ordered In₀.₅Al₀.₅TeI₀.₅Br₀.₅ (P3m1, #156)
functional: r²SCAN+rVV10
cell volume V: 215.3 Å³
number of atoms in the cell: 6

ZnMoN₂ (P6₃/mmc, #194)
functional: DFT-r2SCAN
conventional cell volume (Z = 2): 78.16 Å³
volume per atom: 9.770 Å³

Sr₃Ag₂Zn₂Sb₄ (P-3m1, #164)
functional: SOGGA
cell volume: 295.5 Å³
number of formula units Z: 1

Ca₃Zn₃BiP₂H₃ (R3, #146)
functional: DFT-r2SCAN
cell volume (hexagonal axes, 36 atoms): 631.0 Å³

In₃NPAs (P3m1, #156)
functional: PET-MAD-S 1.6 (machine-learned potential)
cell volume V: 137.4 Å³
number of formula units Z: 1

FeSi (Pm-3m)
functional: DFT-PBEsol
cell volume V (2 atoms): 20.42 Å³

NaReN3 (P1)
functional: DFT-PBEsol
cell volume (10 atoms): 137.2 Å³

LiLaP (P6₃/mmc, #194)
functional: BEEF-vdW
unit cell volume (6 atoms): 125.9 Å³
volume per atom: 20.98 Å³